{"formula": "Al-Zr-Ti-Hf-O glass (cation ratio Al:Zr:Ti:Hf = 69:16:10:5)", "xc": "r2SCAN+rVV10", "remark": "a learned potential made the glass", "vibrational contribution to the entropy at 300 K [k_B per atom]": 1.77, "phonon zero-point energy [meV/atom]": 84.2}
{"formula": "ScCuIn₅ intermetallic", "sg": "P4/mmm", "xc": "DFT-r2SCAN", "hull distance [meV/atom]": 40, "crystal binding energy relative to isolated atoms [eV/atom]": 3.07, "electronic density of states at the Fermi level N(EF) [per eV per atom]": 0.38, "γ_band [mJ/(mol K²)]": 6.16, "mass per unit volume [g/cm³]": 7.34}
{"formula": "La2Mg3Zn3Ge3", "sg": "P-62m", "xc": "DFT-r2SCAN", "hull distance [meV/atom]": 0.0, "crystal binding energy relative to isolated atoms [eV/atom]": 3.26, "electronic density of states at the Fermi level N(EF) [per eV per atom]": 0.08, "γ_band [mJ/(mol K²)]": 2.1, "mass per unit volume [g/cm³]": 5.57}
{"formula": "ZrRh₄Al₃ intermetallic", "sg": "R3̄m", "xc": "DFT-r2SCAN", "hull distance [meV/atom]": 38, "crystal binding energy relative to isolated atoms [eV/atom]": 5.85, "electronic density of states at the Fermi level N(EF) [per eV per atom]": 0.44, "γ_band [mJ/(mol K²)]": 8.32, "mass per unit volume [g/cm³]": 8.40}
{"formula": "FeIr₆Ga₅ intermetallic", "sg": "Immm", "xc": "DFT-r2SCAN", "hull distance [meV/atom]": 7, "crystal binding energy relative to isolated atoms [eV/atom]": 5.54, "electronic density of states at the Fermi level N(EF) [per eV per atom]": 0.38, "γ_band [mJ/(mol K²)]": 10.7, "mass per unit volume [g/cm³]": 15.65, "SOC-corrected formation energy [eV/atom]": -0.380}
{"formula": "Fe₃Co₂Ir₄ intermetallic", "sg": "C2/m", "xc": "DFT-r2SCAN", "hull distance [meV/atom]": 104, "crystal binding energy relative to isolated atoms [eV/atom]": 5.82, "electronic density of states at the Fermi level N(EF) [per eV per atom]": 0.69, "γ_band [mJ/(mol K²)]": 14.67, "mass per unit volume [g/cm³]": 15.07, "SOC-corrected formation energy [eV/atom]": -0.048}
{"formula": "ScHfRhZn", "sg": "P4mm", "xc": "PBEsol+DMFT", "Sommerfeld parameter γ [mJ/(mol K²)]": 7.360}
{"formula": "PrRe₂ intermetallic", "sg": "P6₃/mmc", "xc": "DFT-r2SCAN", "remark": "4f levels left out", "hull distance [meV/atom]": 86, "electronic density of states at the Fermi level N(EF) [per eV per atom]": 0.75, "γ_band [mJ/(mol K²)]": 5.28, "mass per unit volume [g/cm³]": 14.45, "SOC-corrected formation energy [eV/atom]": 0.067}
{"formula": "Sr₂CaIrO₆ (strontium calcium iridium oxide)", "sg": "P2₁/c", "xc": "DFT-r2SCAN", "Cv(50 K) [J/(mol K)]": 40, "Cv(100 K) [J/(mol K)]": 96, "Cv(200 K) [J/(mol K)]": 166, "Cv(298 K) [J/(mol K)]": 201, "Cv(600 K) [J/(mol K)]": 235, "Cv(1000 K) [J/(mol K)]": 244}
{"formula": "Mg₃Pd₂Zn₇ intermetallic", "sg": "R3̄m", "xc": "DFT-r2SCAN", "hull distance [meV/atom]": 81, "crystal binding energy relative to isolated atoms [eV/atom]": 2.26, "electronic density of states at the Fermi level N(EF) [per eV per atom]": 0.33, "γ_band [mJ/(mol K²)]": 9.2, "mass per unit volume [g/cm³]": 6.42}
{"formula": "NpCmPo₆", "sg": "Amm2", "xc": "r2SCAN+rVV10", "crystal binding energy relative to isolated atoms [eV/atom]": 3.75, "electronic density of states at the Fermi level N(EF) [per eV per atom]": 0.29, "γ_band [×10⁻⁴ k_B/K per atom]": 0.83, "mass per unit volume [g/cm³]": 10.62, "total magnetization [μB per formula unit]": 3.85, "SOC-corrected formation energy [eV/atom]": -0.676}
{"formula": "Mg2HgTe3", "sg": "Cc", "xc": "a learned potential, harmonic, at constant volume, without any electrons' part, on a structure that the potential relaxed and DFT didn't", "harmonic phonon heat capacity at 298 K calculated with a machine-learned potential [J/(mol K)]": 142.2}